NbP2S8 (space group P-4n2), (001) surface, ending in 2 S over P | DFT (r2SCAN) | calculated band gap at the surface: 1.78 eV